First-principles data

Sr2SnSe2S2 in Ama2; a model fitted to full electron-phonon transport (PBEsol, on bands fitted to HSE06's, with spin-orbit coupling); maximum p-type power factor (direction-averaged, from a model fitted to full matrix elements): 3.8 μW/(cm K²); n-type PF_max (averaged over directions, model fitted to full electron-phonon matrix elements): 2.3 μW/(cm K²)